Calculated properties

* Cs2BeI4 (P21/m): r²SCAN+rVV10 cell volume V (14 atoms) 602.0 Å³, volume per atom 43.00 Å³
* Ta2WCN2 (Pm, No. 6): r2SCAN meta-GGA unit cell volume 68.14 Å³, number of atoms in the cell 6
* TiPd7 intermetallic (Fm-3m, No. 225): optB86b-vdW cell volume V 475.1 Å³, number of formula units Z 4
* Ba2Pt3CuSn4 intermetallic (P-4m2, No. 115): r2SCAN meta-GGA conventional cell volume (Z = 1) 240.9 Å³
* SiI4 (I-42m, No. 121): r²SCAN+D3(BJ) volume of the conventional unit cell 435.3 Å³, number of atoms in the cell 10
* K2GeClBr3 (Immm, No. 71): rev-vdW-DF2 cell volume 472.1 Å³, number of atoms in the cell 14, volume per atom 33.72 Å³
* InAl3O6 (Pm): DFT (PBEsol) unit cell volume 145.1 Å³, number of atoms in the cell 10
* Cs3AgTe2 (R-3c): r²SCAN+rVV10 cell volume V (hexagonal axes) 1860 Å³, number of atoms in the cell 36
* holmium thulium nitride (Ho3Tm5N8) (R-3m, No. 166): r2SCAN meta-GGA unit cell volume (hexagonal axes) 667.2 Å³, number of atoms in the cell 48
* cesium sulfide (Cs2S3) (Cmc21, No. 36): MACE-MPA-0 (machine-learned potential) conventional cell volume (20 atoms) 736.8 Å³
* Sb3Ga2P2As3 (Cm, No. 8): DFT (PBEsol) unit cell volume 515.7 Å³, number of formula units Z 2
* K2Ca2Si2O7 (P-31m, No. 162): r2SCAN meta-GGA volume of the conventional unit cell (13 atoms) 174.7 Å³, volume per atom 13.44 Å³
* titanium indium oxide (Ti9In3O2) (C2/m, No. 12): r2SCAN meta-GGA cell volume V 438.2 Å³, number of formula units Z 2
* calcium yttrium tungsten oxide (Ca2YWO6) (P21/c, No. 14): r²SCAN+U conventional cell volume 259.8 Å³, number of formula units Z 2
* aluminum bromide (AlBr3) (P21/c, No. 14): r²SCAN+D4 conventional cell volume (Z = 4) 531.0 Å³, volume per atom 33.19 Å³
* iron carbide (Fe3C2) (Cmcm, No. 63): r2SCAN meta-GGA (remark: doubtful) unit cell volume (Z = 4) 174.0 Å³
* Al2PSb (P-4m2, No. 115): r2SCAN meta-GGA conventional cell volume 98.71 Å³, number of atoms in the cell 4
* Nb3TeI7 (P3m1, No. 156): r²SCAN+rVV10 unit-cell volume (11 atoms) 354.1 Å³
* AgGaP2Se6 (P-31c, No. 163): r2SCAN meta-GGA unit cell volume 496.8 Å³, number of formula units Z 2, volume per atom 24.84 Å³
* lithium thulium oxide (LiTmO2) (Pnma, No. 62): r2SCAN meta-GGA unit cell volume 187.7 Å³, number of atoms in the cell 16
* titanium niobium oxide (Ti2NbO6) (P42/mnm, No. 136): PBE0 cell volume (18 atoms) 196.6 Å³
* sodium niobium fluoride (NaNbF6) (Fm-3m, No. 225): N12 unit cell volume 582.0 Å³, number of formula units Z 4
* cesium zinc iodide (CsZn2I5) (C2, No. 5): r2SCAN meta-GGA cell volume V 683.7 Å³, number of atoms in the cell 16, volume per atom 42.73 Å³
* ilmenite-type LiTaO3 (R-3, No. 148): MACE-MPA-0 (machine-learned potential) cell volume (hexagonal axes) 347.8 Å³, number of formula units Z 6